DFT results

When Ruddlesden–Popper K<sub>2</sub>SrTa<sub>2</sub>O<sub>7</sub> is calculated with LDA, the volume of the unit cell is 328.3 Å³ and the number of atoms in the cell is 24. When Ge<sub>2</sub>N<sub>2</sub>O (space group #36) is calculated with GGA-PBEsol, the unit cell volume is 277.2 Å³ and the number of formula units Z is 4. When TaMg (space group #221) is calculated with MACE-MPA-0 (machine-learned potential), the cell volume V is 37.06 Å³, the number of atoms in the cell is 2 and the volume per atom is 18.53 Å³. When CaPa2S6 (space group P-31m) is calculated with r2SCAN+rVV10, the cell volume is 242.3 Å³ and the number of atoms in the cell is 9. When Tl<sub>2</sub>Cu<sub>3</sub>(SeO<sub>3</sub>)<sub>6</sub> (space group #2) is calculated with r2SCAN+U, the volume of the conventional unit cell (Z = 1) is 419.0 Å³. When BC8 Ge is calculated with GFN1-xTB (tight binding), the unit-cell volume (16 atoms) is 361.1 Å³. We ran GGA-PBEsol on ordered Cd<sub>0.6</sub>Hg<sub>0.4</sub>Se (space group #119) and found that its unit-cell volume (20 atoms) is 568.3 Å³ and its volume per atom is 28.41 Å³. When In<sub>8</sub>PAs<sub>7</sub> (space group #121) is calculated with GFN1-xTB (tight binding), the volume of the conventional unit cell is 892.7 Å³, the number of formula units Z is 2 and the volume per atom is 27.90 Å³. When Tb<sub>6</sub>Zr<sub>6</sub>N<sub>11</sub> (space group #166) is calculated with r²SCAN, the volume of the conventional unit cell (hexagonal axes) is 960.5 Å³ and the number of formula units Z is 3. We ran LDA on Cu<sub>3</sub>Al<sub>2</sub>GaO<sub>6</sub> (space group #12) and found that its volume of the unit cell (Z = 2) is 238.3 Å³ and its volume per atom is 9.927 Å³. When layered LiTiO<sub>2</sub> is calculated with PET-OMat-S (machine-learned potential), the conventional cell volume (hexagonal axes) is 110.5 Å³, the number of atoms in the cell is 12 and the volume per atom is 9.207 Å³. We ran SevenNet-0 (machine-learned potential) on TiAl<sub>2</sub> (space group #63) and found that its unit-cell volume (Z = 4) is 192.7 Å³.